LaGa0.5Sc0.5O3/KTa0.75Nb0.25O3 on SrTiO3(001) / a dielectric-dependent hybrid + SOC (remark: this method failed a lab check: barrier for electrons) / conduction band step from the first layer to the second layer: -3.301 eV
interface of zinc telluride with Hg₀.₃₁₂₅Mg₀.₆₈₇₅Se grown on ZnTe(001) / HSE06 + SOC / conduction band step from the first layer to the second layer: -1.065 eV / valence band step from the second layer to the first layer: 0.936 eV / calculated energy gap of the first layer: 1.989 eV / calculated energy gap of the second layer: 1.861 eV